With r2SCAN+rVV10, we obtain for rhombohedral Rb2CdZnCl6 (space group R-3, rhombohedral) an energy above hull of 24 meV/atom, a cohesive energy of 3.06 eV/atom and a density of 3.66 g/cm³.
Calculations on ZnZrNb2O8 (space group P2) with r2SCAN yield an energy above hull of 17 meV/atom, a cohesive energy of 6.47 eV/atom and a density of 5.59 g/cm³.
With r2SCAN+U, we obtain for monoclinic Li3CoFeO5 (space group C2/m, monoclinic) an energy above hull of 21 meV/atom and a density of 4.33 g/cm³.
With r2SCAN, we obtain for Ba8Ga10O5(BO3)12 (space group P-1) an energy above hull of 0.0 meV/atom, a cohesive energy of 5.96 eV/atom and a density of 4.49 g/cm³.
With r2SCAN+U, we obtain for PbCuO2Cl (space group Cmcm) an energy above hull of 65 meV/atom, a density of 6.30 g/cm³ and a formation energy with spin-orbit coupling of -0.946 eV/atom.
Calculations on Ba5Sr2Au (space group Cmc21) with r2SCAN yield an energy above hull of 62 meV/atom, a cohesive energy of 2.32 eV/atom, a density of 4.04 g/cm³ and a formation energy with spin-orbit coupling of -0.178 eV/atom.
With r2SCAN+rVV10, we obtain for monoclinic RbLiPbI4 (space group P2_1/m, monoclinic) an energy above hull of 45 meV/atom, a cohesive energy of 2.79 eV/atom, a density of 4.88 g/cm³ and a formation energy with spin-orbit coupling of -1.121 eV/atom.
With r2SCAN, we obtain for orthorhombic CuTa2O6 (space group Imm2, orthorhombic) an energy above hull of 69 meV/atom, a cohesive energy of 6.60 eV/atom, a density of 7.97 g/cm³ and a formation energy with spin-orbit coupling of -2.502 eV/atom.
With r2SCAN, we obtain for rhombohedral CsGdTe3O8 (space group R-3, rhombohedral) an energy above hull of 0.0 meV/atom, a cohesive energy of 4.43 eV/atom, a density of 5.81 g/cm³ and a formation energy with spin-orbit coupling of -1.782 eV/atom.
With r2SCAN+rVV10, we obtain for monoclinic BaSr2MgBr8 (space group P2/m, monoclinic) an energy above hull of 92 meV/atom, a cohesive energy of 3.84 eV/atom and a density of 3.84 g/cm³.
Calculations on AcRhPuO6 (space group P312) with r2SCAN yield an energy above hull of 70 meV/atom, a cohesive energy of 5.78 eV/atom, a density of 8.19 g/cm³ and a formation energy with spin-orbit coupling of -2.581 eV/atom.
Calculations on triclinic C26H34Cl2N6O4 (space group P-1, triclinic) with r2SCAN+rVV10 yield an energy above hull of 140 meV/atom, a cohesive energy of 4.75 eV/atom and a density of 1.43 g/cm³.
With r2SCAN, we obtain for LiAg3Pd3O8 (space group C2/m) an energy above hull of 53 meV/atom, a cohesive energy of 3.57 eV/atom and a density of 6.61 g/cm³.
Calculations on monoclinic C12H16Cl2N4Ni (space group P2_1/c, monoclinic) with r2SCAN+rVV10 yield an energy above hull of 139 meV/atom, a cohesive energy of 4.68 eV/atom and a density of 1.67 g/cm³.
Calculations on rhombohedral NaZnHSe (space group R-3m, rhombohedral) with r2SCAN yield an energy above hull of 0.0 meV/atom, a cohesive energy of 2.56 eV/atom and a density of 3.83 g/cm³.
Calculations on triclinic PaPu4S5 (space group P-1, triclinic) with r2SCAN yield an energy above hull of 0.0 meV/atom, a cohesive energy of 5.51 eV/atom, a density of 10.37 g/cm³ and a formation energy with spin-orbit coupling of -2.064 eV/atom.